First-principles data

- Ti0.5Sc0.5B2 (space group P6/mmm, No. 191), chemically disordered alloy: r2SCAN meta-GGA mixing energy 18.4 meV/atom, interaction parameter 0.221 eV per shared site, density 4.07 g/cm³, volume above Vegard's law -0.2 %
- Zn2TeSe(001) surface (space group I-42d, No. 122), half a layer of Zn termination above TeSe, from the bulk band edges: r2SCAN+rVV10 surface ionization energy 5.35 eV
- Pd5HfP (space group P4/mmm, No. 123): r2SCAN meta-GGA elastic constant (C11) 236 GPa, elastic constant (C12) 173 GPa, elastic constant (C13) 145 GPa, elastic constant (C33) 267 GPa, elastic constant (C44) 56.6 GPa, elastic constant (C66) 92.7 GPa
- UAuGa (space group P63/mmc): r2SCAN meta-GGA states at the Fermi level 0.47 per eV per atom
- Zn2ScGe2 (space group Cmcm, No. 63): r2SCAN meta-GGA permittivity at 633 nm (ε1) -2.3, permittivity at 633 nm (ε2) 31
- Gd3Sc3TeO12 (space group R3): PBEsol+U mean electron mass 0.93 m_e
- Pd7P (space group Aea2, No. 41): r2SCAN meta-GGA volume 14.9 Å³/atom
- GaPtZr4(211) surface (space group I422, No. 97): PET-MAD, on structures that it relaxed and DFT didn't (remark: on the ZrPt side of (211), O next to Zr, H to Pt and Zr) energy of H2O's fragments side by side by a learned potential, which relaxed the structures -3.35 eV
- ZrSc3Sb4(110) surface (space group Cmmm, No. 65), half a layer of Sc termination above 2 Sb: r2SCAN+rVV10 outer atoms move out from slab middle (Sc) -0.64 Å
- C12H12CdO6 (space group C2/c, No. 15): r2SCAN+rVV10 shifted to the HSE06 gap refractive index at 589 nm (at 12° from a) 1.85, refractive index at 589 nm (at 18° from c) 2.10, refractive index at 589 nm (along b) 2.27
- Ti4O3N (space group Pm-3m, No. 221): r2SCAN meta-GGA density 5.44 g/cm³, energy above competing phases 207 meV/atom, cohesive energy 6.39 eV/atom, states at Fermi level 0.58 per eV per atom
- HfBa3F10 (space group Cmcm, No. 63), substitutional samarium impurity at the barium site, 4c site (0, 0.11, 0.25): r2SCAN with HSE06 band edges (remark: further charges may be stable) emission width at 300 K (hole capture at charge 0) 0.73 eV